P63/mmc BN(0001) on Pnnm PtO2(010) was studied in r2SCAN+rVV10, where its W<sub>sep</sub> equals 0.34 J/m^2, its shortest interatomic distance across the interface equals 2.69 Å and its interfacial dipole energy equals -1.19 eV.

Interstitial Au in 2H-MoS2 (P63/mmc) (in the growth that favours it most) was studied in r2SCAN+rVV10 with HSE06 band edges (remark: further charges may be stable), where its defect formation energy ΔH<sub>D</sub>,q (q = +1, E<sub>F</sub> = E<sub>V</sub>) equals 1.86 eV and its defect formation energy ΔH<sub>D</sub>,q (q = 0, E<sub>F</sub> = E<sub>V</sub>) equals 3.08 eV.

MgY2HfO6 (R-3) was studied in DFT (PBEsol), where its electron band mass equals 0.61 m₀.

Within DFT (r2SCAN), NaSrCaSiO<sub>4</sub>F (Ima2, No. 46) is found to have a formation enthalpy of -3.24 eV atom⁻¹.